1. corundum (Al₂O₃), carbon-on-aluminum substitution neighboring an oxygen-site vacancy: PBE0 (remark: C_Al–v_O(-1) can rearrange into a lower defect; C_Al–v_O can rearrange into a lower defect) (1+/1−) level relative to the valence band maximum 4.96 eV
2. In2 Sn2 Sr3 [C2/m]: r2SCAN calculated energy gap 0.0 eV
3. ordered CdS₀.₁₂₅Se₀.₈₇₅ [P3m1], neutral cadmium-site vacancy (site 6 of 8), 48-atom cell, μi = μi(pure element): r2SCAN defect formation energy 3.9 eV
4. CuAlSe₂ (101) [I4̄2d]/MoS₂ (0001) [P6₃/mmc] interface: r²SCAN+rVV10 with HSE06 band edges hole barrier from the film into the substrate 0.18 eV, electron barrier from the substrate into the film 1.04 eV
5. B3 In3 N4 Sb2 [Amm2]: rev-vdW-DF2 calculated energy gap 0.0 eV
6. Ir1 Ni3 V4 [R3̄m], 6 GPa: PBEsol length of lattice vector a 4.076 Å, cell parameter along the c axis 19.95 Å, mass density 9.930 g/cm³, average nearest-neighbour interatomic distance 2.370 Å, shortest Ir nearest-neighbour distance 2.591 Å, largest Ir–ligand distance in the first coordination shell 2.711 Å
7. K6CuF12 [R-3]: r2SCAN NN Cu–F separation 1.91 Å, NN F–F separation 1.97 Å, NN K–F separation 2.60 Å
8. Au3 In1 Pd4 [I4/mmm]: r2SCAN CIE L* 82, CIELAB a* 1, b* 5, CIELAB chroma C* 5
9. Ba1 La2 O5 Zn1 [I4/mcm], zirconium-on-lanthanum substitution: r²SCAN with HSE06 band edges (remark: further charges may be stable) zero-phonon transition energy for hole capture by the q = 0 defect 3.95 eV, Franck–Condon shift for hole capture at charge 0 0.89 eV, mean energy of the phonons coupled to hole capture by a centre of charge 0 56 meV, Huang–Rhys factor (lower bound) for hole capture in the 0 charge state 15.8, ΔEb (classical, nonradiative hole capture, q = 0) 2.62 eV, photoluminescence peak energy for radiative recombination of a valence-band hole with the defect in charge state 0 3.06 eV
10. Ba1 La1 Te4 [C2/m]: r²SCAN+rVV10 one-dimensional rms displacement of Ba atoms at 298 K 0.117 Å, one-dimensional rms displacement of La atoms at 298 K 0.106 Å, one-dimensional rms displacement of Te atoms at 298 K 0.117 Å
11. wolframite-type MgWO₄, T/K = 300: r2SCAN median heat-carrier MFP 30 nm, median group velocity of heat-carrying phonons 2.9 km s⁻¹, median relaxation time τ of the heat carriers 9.8 ps
12. Sr2RhIr3 [R-3m]: r2SCAN mean atomic volume 19 Å^3/atom
13. Al3 Cr2 Mn4 [P3̄m1]: PET-OMat-S (machine-learned potential) (remark: without LO-TO splitting) highest optical phonon frequency at Γ 432 cm⁻¹
14. L12 MgAg₃: r2SCAN formation energy -0.1 eV per atom
15. Cu2InGaO4 [P-3m1]: r²SCAN shifted to the HSE06 gap long-wavelength limit of the optical refractive index n∞ 2.11, optical permittivity ε_opt 4.44, refractive index at 589 nm 2.18, birefringence Δn at long wavelengths 0.182, optical anisotropy Δn (589 nm) 0.225, threshold energy for direct absorption of 1 per micrometer 3.79 eV
16. C1 N2 O1 Sr2 [R3̄m]: r²SCAN + SOC r2SCAN-calculated gap including spin-orbit effects 4.05 eV